Computed values

Ca3MgSnTe5 in R3m | r²SCAN | volume of the unit cell (hexagonal axes, Z = 6): 1879 Å³
beta′-CuZn | revPBE+D3 | volume of the unit cell (2 atoms): 24.02 Å³ | volume per atom: 12.01 Å³
Zn5S4Se in R3m | Stillinger-Weber (force field) | volume of the unit cell (hexagonal axes): 613.0 Å³ | number of atoms in the cell: 30 | volume per atom: 20.43 Å³
ordered Hf0.75Ti0.25Sn2 in P422 | r2SCAN+D3(BJ)-ATM | volume of the unit cell (12 atoms): 297.9 Å³
NbCrB4 in Immm | r²SCAN | volume of the unit cell (Z = 2): 104.6 Å³
In4PAs3 in Amm2 | GGA-PBEsol | volume of the unit cell: 440.4 Å³ | number of formula units Z: 2
In2Te5 in I4/m | GGA-PBE | volume of the unit cell: 517.1 Å³ | number of atoms in the cell: 14
VNi2Ga in P4/mmm | r²SCAN | volume of the unit cell (Z = 1): 47.14 Å³
SrCuGe in I41md | GGA-PBEsol | volume of the unit cell: 266.8 Å³ | number of atoms in the cell: 12
Cd2PCl in P3m1 | GGA-PBE | volume of the unit cell (4 atoms): 119.3 Å³
Pd8Sn3Pb in Pm | r²SCAN | volume of the unit cell: 206.4 Å³ | number of formula units Z: 1 | volume per atom: 17.20 Å³
NiPdAu2Sb8 in I4/mmm | HSEsol | volume of the unit cell: 571.6 Å³ | number of atoms in the cell: 24
SrRuZnP in P4/nmm | r²SCAN | volume of the unit cell: 176.8 Å³ | number of atoms in the cell: 8
NiZnGa in P42/mmc | r²SCAN | volume of the unit cell: 88.44 Å³ | number of formula units Z: 2 | volume per atom: 14.74 Å³
RuPdNi2Si8 in P4/mmm | PET-OMat-S (machine-learned potential) | volume of the unit cell: 173.0 Å³ | number of formula units Z: 1
PbHfF6 in Cmme | r²SCAN | volume of the unit cell (32 atoms): 447.4 Å³
CsRbS3 in Cmc21 | SevenNet-l3i5 (machine-learned potential) | volume of the unit cell (20 atoms): 689.9 Å³
LiHo(CN2)2 in Pbcn | r2SCAN+rVV10 | volume of the unit cell: 402.9 Å³ | number of formula units Z: 4
ThC in R3m | r²SCAN | volume of the unit cell (hexagonal axes): 579.9 Å³ | number of atoms in the cell: 30
Li2VMoO4 in P-1 | r²SCAN | volume of the unit cell: 68.96 Å³ | number of formula units Z: 1
Al(N3)3 in R-3 | r²SCAN | volume of the unit cell (hexagonal axes): 606.6 Å³ | number of formula units Z: 3 | volume per atom: 20.22 Å³
Hf6PdSb in Pm-3 | GGA-PBEsol | volume of the unit cell: 160.1 Å³ | number of formula units Z: 1
CsAcSeTe in R3m | BEEF-vdW | volume of the unit cell (hexagonal axes, 12 atoms): 524.3 Å³
CsPbF3 in P213 | r²SCAN | volume of the unit cell: 465.4 Å³ | number of atoms in the cell: 20
MnAs2O6 in P-31m | r2SCAN+U | volume of the unit cell: 94.41 Å³ | number of formula units Z: 1
Au2Ag in I4/mmm | GGA-PBEsol | volume of the unit cell (6 atoms): 101.9 Å³ | volume per atom: 16.98 Å³
Nb4BC2 in Cmcm | r²SCAN | volume of the unit cell: 353.1 Å³ | number of formula units Z: 4
AlIn2P3 in P6322 | PET-OMat-S (machine-learned potential) | volume of the unit cell (12 atoms): 239.5 Å³
Hf4TiTa in Amm2 | GGA-PBEsol | volume of the unit cell (12 atoms): 239.4 Å³
InHf4N3 in P63/mmc | r²SCAN | volume of the unit cell (Z = 2): 226.1 Å³
YScB4 in Immm | GGA-PBEsol | volume of the unit cell (Z = 2): 130.5 Å³
Zn2V4O9 in C2/c | r2SCAN+U | volume of the unit cell: 620.4 Å³ | number of atoms in the cell: 60